Computed values

According to r²SCAN, Pd4Pt7In [P-1] has an energy above hull of 60 meV/atom, a cohesive energy of 5.01 eV/atom, a states at Fermi level of 1.29 per eV per atom, an unenhanced Sommerfeld coefficient of 36.5 mJ/(mol K²), a density of 17 g/cm³ and a formation energy with spin-orbit coupling of -0.124 eV/atom.
According to r²SCAN, ZrCuGaAl [Pmmm] has an energy above hull of 64 meV/atom, a cohesive energy of 4.47 eV/atom, a states at Fermi level of 0.33 per eV per atom, an unenhanced Sommerfeld coefficient of 3.12 mJ/(mol K²) and a density of 6.50 g/cm³.
According to r²SCAN, ScZr5Ni6 [Immm] has an energy above hull of 112 meV/atom, a cohesive energy of 5.38 eV/atom, a states at Fermi level of 0.85 per eV per atom, an unenhanced Sommerfeld coefficient of 24.1 mJ/(mol K²) and a density of 7.30 g/cm³.
According to r²SCAN, Li3GaSiO5 [Pna21] has a vibrational entropy (50 K) of 5 J/(mol K), a vibrational entropy (100 K) of 24 J/(mol K), a vibrational entropy (200 K) of 83 J/(mol K), a vibrational entropy (298 K) of 141 J/(mol K), a vibrational entropy (600 K) of 280 J/(mol K) and a vibrational entropy (1000 K) of 398 J/(mol K).